Simulation summary

compound & symmetry & measured & method & birefringence & refractive index \\
\hline
Ba$_{2}$NiO$_{6}$W & Fm$\bar{3}$m & - & HSE06, on the structure from r2SCAN+U, of the electrons alone, at long wavelengths & 0.000 & 2.127 \\
gamma-MnS & P6$_{3}$mc & refractive index 2.45 (wurtzite, at 589 nm, mean over directions) & HSE06, on the structure from r2SCAN+rVV10, of the electrons alone, at long wavelengths & 0.026 & 2.254 \\
Fe$_{2}$O$_{5}$Sr$_{3}$ & Immm & - & HSE06, on the structure from r2SCAN+U, of the electrons alone, at long wavelengths & 0.213 & 2.094 \\
Gd$_{2}$O$_{2}$Te & I4/mmm & - & HSE06, on the structure from r2SCAN, of the electrons alone, at long wavelengths & 0.286 & 2.502 \\